Calculated properties

rVV10 gives Ga3TeSe2 (#8) (+1% biaxial strain in the (001) plane, other dimensions held) a min. optical phonon freq. at Γ (imag. as negative) of 45.98 cm^-1.

DFT (r2SCAN) gives full-Heusler ScCo2Sn (at 20 GPa) a min. optical phonon freq. at Γ (imag. as negative) of 232.8 cm^-1.

EAM (force field) gives B11 TiAg (P4/nmm) (+1.2% shear strain between [100] and [001]) a min. optical phonon freq. at Γ (imag. as negative) of 83.87 cm^-1.

PET-OMAD-S (machine-learned potential) gives CaScAu2Ga2 (#164) (at 8 GPa) a min. optical phonon freq. at Γ (imag. as negative) of 74.12 cm^-1.

DFT-PBEsol gives GaAl4As4Sb (#44) a min. optical phonon freq. at Γ (imag. as negative) of 54.20 cm^-1.

r²SCAN+D3(BJ) predicts that SeTe2 (#1) (+1% biaxial strain in the (001) plane) has a min. optical phonon freq. at Γ (imag. as negative) of 45.51 cm^-1.

hybrid DFT (HSE06) predicts that MgAg2SnSe4 (#121) (+1% biaxial strain in the (100) plane) has a min. optical phonon freq. at Γ (imag. as negative) of 38.39 cm^-1.

DFT-PBEsol predicts that hexagonal tantalum diboride (+2.4% biaxial strain in the (10-10) plane) has a min. optical phonon freq. at Γ (imag. as negative) of 349.1 cm^-1.

DFT-PBEsol gives BaIn2P2 (R-3m) a min. optical phonon freq. at Γ (imag. as negative) of 58.04 cm^-1.

PET-OMAD-S (machine-learned potential) gives ordered Si0.5Sn0.5 (#186) (+2% biaxial strain in the (0001) plane) a min. optical phonon freq. at Γ (imag. as negative) of 50.01 cm^-1.

DFT-PBEsol predicts that β-gallium oxide (+1.5% biaxial strain in the (010) plane) has a min. optical phonon freq. at Γ (imag. as negative) of 105.3 cm^-1, an average ε∞ of 4.234 and an orientationally averaged refractive index in the long-wavelength limit of 2.058. Experimentally, unstrained Ga2O3 (C2/m) has a refractive index of 1.92 (at 589 nm). Experimentally, unstrained Ga2O3 (β, C2/m) has an electronic permittivity of 3.6.

PET-OMat-S (machine-learned potential) predicts that ordered Mg0.8Zn0.2Se (#160) has a min. optical phonon freq. at Γ (imag. as negative) of 31.55 cm^-1.

PET-MAD-S 1.6 (machine-learned potential) gives BaHgAsH (P4/nmm) a min. optical phonon freq. at Γ (imag. as negative) of 39.76 cm^-1.

hybrid DFT (HSE06) predicts that Mo2C (R-3m) has a min. optical phonon freq. at Γ (imag. as negative) of 164.4 cm^-1.

DFT-PBEsol gives Sc4SiSe3 (#139) (-1% uniaxial strain along [100]) a min. optical phonon freq. at Γ (imag. as negative) of 94.68 cm^-1.

HSE12s predicts that CaY2AlO (#123) has a min. optical phonon freq. at Γ (imag. as negative) of 137.6 cm^-1.

SevenNet-0 (machine-learned potential) gives SrMgAl3 (#119) a min. optical phonon freq. at Γ (imag. as negative) of 85.77 cm^-1.

PET-MAD-S 1.6 (machine-learned potential) predicts that CuAl2-type Ta2Ni (#140) (-1.5% biaxial strain in the (001) plane) has a min. optical phonon freq. at Γ (imag. as negative) of 96.38 cm^-1.

r²SCAN+rVV10 gives HfZrTi2S8 (P3m1) a min. optical phonon freq. at Γ (imag. as negative) of 20.49 cm^-1.

PET-OMat-S (machine-learned potential) gives D019 MoIr3 (+1.5% biaxial strain in the (0001) plane) a min. optical phonon freq. at Γ (imag. as negative) of 84.34 cm^-1.

DFT (r2SCAN) gives Pb4GeSn3 (Cmm2) a min. optical phonon freq. at Γ (imag. as negative) of 13.57 cm^-1.

DFT-PBEsol predicts that ZrTiPt (Imma) has a min. optical phonon freq. at Γ (imag. as negative) of 70.88 cm^-1, an electron-phonon coupling constant λ of 0.557 and a conduction-electron mean free path at 300 K of 2.418 nm.

SevenNet-0 (machine-learned potential) predicts that NaCuZrO3 (#63) has a min. optical phonon freq. at Γ (imag. as negative) of 52.53 cm^-1.

HISS predicts that MgTaN2 (#166) has a min. optical phonon freq. at Γ (imag. as negative) of 220.7 cm^-1.

DFT-PBEsol gives HfIrRhNi (#47) a min. optical phonon freq. at Γ (imag. as negative) of 124.3 cm^-1, an electron-phonon coupling constant λ of 0.309 and a conduction-electron mean free path at 300 K of 7.130 nm.

DFT (r2SCAN) gives Ga2Al2PSb3 (#25) a min. optical phonon freq. at Γ (imag. as negative) of 59.23 cm^-1, a lattice thermal conductivity at 300 K, averaged over x, y and z of 20.51 W/m-K and an orientation-averaged phonon thermal conductivity at 300 K for isotopically pure material of 20.96 W/m-K.

DFT (r2SCAN) predicts that HfTi2V6Mn3 (#71) (-3.6% biaxial strain in the (001) plane, other dimensions held) has a min. optical phonon freq. at Γ (imag. as negative) of 145.1 cm^-1.

hybrid DFT (HSE06) gives ZrRhPdAu (Pmmm) (-0.8% uniaxial strain along [010]) a min. optical phonon freq. at Γ (imag. as negative) of 110.0 cm^-1.

HSE06+D3(BJ) gives HfPtS2Se2 (#164) a min. optical phonon freq. at Γ (imag. as negative) of 30.75 cm^-1.

PET-OMat-S (machine-learned potential) predicts that HfTi3Mo2Pt2 (#107) (+2.4% biaxial strain in the (110) plane, other dimensions held) has a min. optical phonon freq. at Γ (imag. as negative) of 58.76 cm^-1.

DFT (r2SCAN) predicts that Mg2Rh3In (#65) (-2.25% uniaxial strain along [100], other dimensions held) has a min. optical phonon freq. at Γ (imag. as negative) of 90.32 cm^-1.

DFT (r2SCAN) gives BaRuRhP2 (#119) a min. optical phonon freq. at Γ (imag. as negative) of 76.57 cm^-1.